Crystal & Space group & System & Theory & Remark & Result & experimental value \\
\hline
Zr5C3As2 & R-3m, No. 166 & - & r2SCAN & - & L* value 74; CIE a* -3; color parameter b* 1; C*_ab 3 & - \\
TaRuP & Pnma, No. 62 & - & HSE06 + SOC & - & thermopower S (undoped, T = 300 K) -3 μV/K; thermopower S (undoped, T = 600 K) -4 μV/K; thermopower S (undoped, T = 900 K) -5 μV/K & - \\
TlCu2SbS4 & Ama2, No. 40 & - & DD-r²SCANH with spin-orbit coupling & - & bandgap difference (lowest direct − fundamental, DD-r2SCANH) 0.00 eV & - \\
EuP6N12H4 & Fmm2, No. 42 & - & r2SCAN & - & europium 5d occupation number per atom 0.8; band center ε_5d − E_VBM of occupied Eu states -6.03 eV; europium 4f occupation number per atom 7.0; band center ε_4f − E_VBM of occupied Eu states -0.05 eV; phosphorus 3p occupation number per atom 1.2; band center ε_3p − E_VBM of occupied P states -10.16 eV & - \\
LaPtBN & P4/nmm, No. 129 & - & r2SCAN & - & density of states at the Fermi level with spin-orbit coupling 0.29 per eV per atom; binding energy per atom relative to free atoms (SOC included) 6.24 eV atom⁻¹ & - \\
MgNi3Si2 (0001) & P63/mmc, No. 194 & NM calculation & r2SCAN & - & surface energy σ 1.2 J m-2 & - \\
Zr2TiMo3N6 & P312, No. 149 & neutral Ti_{Mo} defect (site 1 of 3), supercell size: 36 atoms & PBEsol & - & DOS near E_F (about ±0.4 eV) 0.334 states/eV per atom & - \\
Li3Al2 & R-3m, No. 166 & - & r2SCAN & - & unscreened Drude plasma frequency ħω_p 5.35 eV; lowest bare plasma energy over all polarisations 5.20 eV; lowest bulk plasmon energy 1.19 eV; extent of the optically clear region above the plasmon energy 0.00 eV; fraction of incident sunlight absorbed by an opaque specimen 45 %; light transmittance τ_v of a 10 nm layer 15 % & - \\
Zr3TiO8 & P-43m, No. 215 & - & r²SCAN+D3(BJ)-ATM & - & frequency of the lowest Γ-point optical mode (negative values denote imaginary frequencies) 144.0 cm-1; mean clamped-ion dielectric constant 5.325; directionally averaged long-wavelength refractive index 2.308; birefringence (n_e − n_o) 0.000 & - \\
Na3Mn2CrS6 & C2/m & - & r²SCAN shifted to the HSE06 gap & - & 589 nm refractive index for polarization 17° off the c-axis 2.47; refractive index at 589 nm for light polarized at 40° to a 3.02; real part of the refractive index at 589 nm with the electric field 16° off the b axis 3.75 & - \\
RbClO4 & Pnma & - & r²SCAN+rVV10 & - & formation energy -0.8 eV atom⁻¹ & formation enthalpy -437.19 kJ/mol, or -0.7552 eV/atom (298 K) \\
TmPaN2Se & I4mm, No. 107 & - & r2SCAN & - & in-plane (ab) electron effective mass 1.2 mₑ; effective mass of electrons along the crystallographic c axis 3.2 mₑ & - \\
MgSnSb & Cm, No. 8 & - & r²SCAN+rVV10 & metallic, and in good metals electrons carry most of the heat & K/μ 2.21; longitudinal speed of sound 3.58 km/s; transverse sound velocity 1.90 km/s; average sound velocity 2.13 km/s; characteristic Debye temperature Θ 200 K; κ_min 0.41 W m-1 K-1 & - \\
CsLi(NH2)2 & P6222, No. 180 & mobile electrons & HSE06 + SOC & - & Seebeck coefficient α for a doping density of 1e+18/cm³ at 300 K -394 μV/K; Seebeck coefficient α for a doping density of 1e+19/cm³ at 300 K -203 μV/K; Seebeck coefficient α for a doping density of 1e+20/cm³ at 300 K -64 μV/K & - \\
Bi4Si3O12 & I-43d & Zr substituting for Bi, 1 in 8 & HSE06 & doubtful: it includes the strain energy of another functional's geometry & substitution energy E_sub -3.6 eV & - \\
BaSrF2Br2 & P4mm, No. 99 & - & LDA & doubtful: it includes the strain energy of another functional's geometry & formation energy -3.4 eV atom⁻¹ & - \\